{"formula": "arsenic(III) iodide", "sg": "#148", "xc": "PET-OMat-S+D3(BJ) (machine-learned potential)", "cell volume (hexagonal axes) [Å³]": 873.3, "number of formula units Z": 6}
{"formula": "Heusler Ru2MnSi", "sg": "Fm-3m", "xc": "optB86b-vdW", "unit cell volume [Å³]": 203.5, "number of formula units Z": 4, "volume per atom [Å³]": 12.72}
{"formula": "HfOCl₂F", "sg": "#131", "xc": "DFT-r2SCAN", "unit cell volume (Z = 2) [Å³]": 243.1}
{"formula": "lonsdaleite (C)", "sg": "P63/mmc", "xc": "TPSS", "unit cell volume (4 atoms) [Å³]": 22.84, "volume per atom [Å³]": 5.710}
{"formula": "PbInI₂Br", "sg": "#8", "xc": "PET-MAD-S 1.6 (machine-learned potential)", "conventional cell volume (Z = 4) [Å³]": 840.3}
{"formula": "U₄PbO₁₂", "sg": "#12", "xc": "r²SCAN+U", "unit-cell volume [Å³]": 587.9, "number of formula units Z": 2}
{"formula": "Mg5In6Sn", "sg": "Immm", "xc": "DFT-r2SCAN", "unit-cell volume [Å³]": 561.6, "number of formula units Z": 2}
{"formula": "Ga₂In₂NAs₃", "sg": "#156", "xc": "DFT-r2SCAN", "unit-cell volume [Å³]": 180.9, "number of atoms in the cell": 8}
{"formula": "MgWTeO6", "sg": "P21212", "xc": "DFT-PBE", "cell volume [Å³]": 253.8, "number of formula units Z": 2, "volume per atom [Å³]": 14.10}
{"formula": "Au₂Rb₂SeTe", "sg": "#38", "xc": "DFT-HSE06", "unit cell volume [Å³]": 450.4, "number of formula units Z": 2}
{"formula": "LaCoGa6", "sg": "P4/mmm", "xc": "HSE03", "cell volume V (Z = 1) [Å³]": 144.6, "volume per atom [Å³]": 18.07}
{"formula": "face-centered cubic hafnium", "xc": "DFT-r2SCAN", "unit-cell volume (4 atoms) [Å³]": 89.72}
{"formula": "CuPt₅Mg₂B₂", "sg": "#127", "xc": "DFT-r2SCAN", "unit cell volume [Å³]": 266.0, "number of atoms in the cell": 20}
{"formula": "HfZr₂O₆", "sg": "#71", "xc": "SevenNet-l3i5 (machine-learned potential)", "unit-cell volume [Å³]": 202.0, "number of formula units Z": 2, "volume per atom [Å³]": 11.22}
{"formula": "Ti2AsSe2", "sg": "R-3m", "xc": "r²SCAN+rVV10", "volume of the unit cell (hexagonal axes, 15 atoms) [Å³]": 301.4}
{"formula": "KNaGe2H6", "sg": "Pm", "xc": "PET-OMat-S (machine-learned potential)", "remark": "doubtful: it relaxed to a cell whose proportions differ from the given one's by over 8%", "unit cell volume (10 atoms) [Å³]": 175.8}